DFT results

r2SCAN+rVV10 gives NpSnBr6 (C2/m) a m_h* (DOS) of 2.9 m₀, an effective density of states at the valence band edge at 300 K of 1.3e+20 per cm³ and a VB1–VB2 splitting in the spin channel of the VBM of 0.40 eV.
r2SCAN+rVV10 predicts that C14H7NaO8 (P-1) has a m_h* (DOS) of 6.2 m₀, an effective density of states at the valence band edge at 300 K of 3.9e+20 per cm³ and an energy spacing of the two uppermost valence bands of 0.12 eV.
r2SCAN+rVV10 predicts that Cs3TlO2 (Pmmn) has a m_h* (DOS) of 6.0 m₀, an effective density of states at the valence band edge at 300 K of 3.7e+20 per cm³ and an energy spacing of the two uppermost valence bands of 0.00 eV.
r2SCAN+rVV10 gives SnNbF7 (P21/m) a m_h* (DOS) of 9.0 m₀, an effective density of states at the valence band edge at 300 K of 6.8e+20 per cm³ and an energy spacing of the two uppermost valence bands of 0.02 eV.